Calculated properties

Hf2N2S in P-3m1, native Hf interstitial, under the most favorable growth conditions for the defect | r²SCAN with HSE06 band edges (remark: further charges may be stable) | formation energy in the +4 charge state with the Fermi level at the valence band maximum 2.37 eV | formation energy in the +3 charge state with the Fermi level at the valence band maximum 2.92 eV | formation energy in the +2 charge state with the Fermi level at the valence band maximum 3.52 eV | formation energy in the +1 charge state with the Fermi level at the valence band maximum 4.82 eV | formation energy in the 0 charge state with the Fermi level at the valence band maximum 6.10 eV
FeRh5Al4 in P4/mmm | r2SCAN | intraband plasma frequency 3.97 eV | rms band velocity at the Fermi level 5.67 ×10⁵ m/s | ρ·λ 21.1 ×10⁻¹⁶ Ω m² | minimum plasma frequency 3.42 eV | max. plasma freq. 4.22 eV | figure of merit ρλ along the optimal transport axis 17.8 ×10⁻¹⁶ Ω m²
Ca4ZnFe3Si8O24 in P2 | r²SCAN+U | electric field gradient Vzz at Zn 1.27 ×10²¹ V/m² | Zn quadrupolar asymmetry parameter ηQ 0.03 | Zn quadrupolar coupling constant CQ (absolute value) 3.74 MHz | highest-frequency Zn NQR line 1.12 MHz
MnPd in Pm-3m | vdW-DF2 | formation energy per atom -0.3 eV/atom
Sr(ClO4)2·4H2O in P-1 | r²SCAN+rVV10 shifted to the HSE06 gap | index of refraction at 589 nm for light polarized 33° from the c-axis 1.54 | 589 nm refractive index along an indicatrix axis inclined at 51° to a 1.56 | index of refraction at 589 nm along a principal axis tilted 19° from b 1.56
AgAu2TeSe3Cl in Cm | PBEsol | formation energy per atom 0.0 eV/atom
chalcopyrite AgGaSe2 (101) in I-42d, Ag termination above Se, from the bulk band edges | r2SCAN | surface ionisation energy 5.5 eV
Ba4Ag2O in P21/m | r2SCAN | theoretical band gap 0.0 eV
Ba4RhAuZn2 in P-6m2 | PBEsol with spin–orbit coupling | high-energy cut-off of the phonon spectrum 22 meV
CuHg2GaS4 in I-4 | HSE06 | theoretical band gap 1.0 eV
Er2ZnGe3 in Pnma | r2SCAN (remark: 4f levels left out) | theoretical band gap 0.0 eV
amorphous MgSiO3 on monolayer WSe2 | dielectric-dependent PBE0 (remark: a learned potential made the glass; this method failed its lab check) | theoretical band gap of the dielectric 7.860 eV
BeGeN2, (110) surface slab, ca. 7 Å thick, in the ordered crystal's own setting | HISS+SOC | theoretical band gap 3.8 eV
CdZn2Te3 in Cc, -1.5% (001) biaxial strain | SevenNet-l3i5+D3(BJ) (machine-learned potential) | total energy per atom referenced to zero strain 3.714 meV atom⁻¹ | mean in-plane stress σ∥ (positive = tensile) -1.326 GPa
V5Ge3 in I4/mcm, (110) surface, ending in 2 Ge over 2 V | r2SCAN | work function φ 4.7 eV
ZrPtIn (110) in F-43m, 6.7 Å thin film | r2SCAN | surface energy per unit area 1.6 J/m2